Simulation summary

Compound & Space group & Method & Result \\
\hline
ilmenite-type magnesium metastannate & - & r²SCAN & unit cell volume (hexagonal axes) 338.7 Å³; number of atoms in the cell 30 \\
Co2CrSi & Fm-3m & LDA & unit-cell volume 168.3 Å³; number of atoms in the cell 16; volume per atom 10.52 Å³ \\
rock-salt ZrC & Fm-3m & optB88-vdW & volume of the unit cell 104.7 Å³; number of formula units Z 4 \\
Ga3PAs2 & P3m1 & r²SCAN+D3(BJ) & cell volume V 130.8 Å³; number of atoms in the cell 6 \\
LiAg4F5 & I4 & r²SCAN+rVV10 & unit-cell volume (20 atoms) 247.6 Å³ \\
A15-type V3Ge & - & PET-OMAD-S (machine-learned potential) & unit cell volume (8 atoms) 104.0 Å³ \\
TaWCN & Cm & SevenNet-0 (machine-learned potential) & volume of the unit cell (Z = 2) 87.86 Å³ \\
Pb2HfTiO6 & Fm-3m & SevenNet-0 (machine-learned potential) & unit-cell volume 536.2 Å³; number of formula units Z 4; volume per atom 13.40 Å³ \\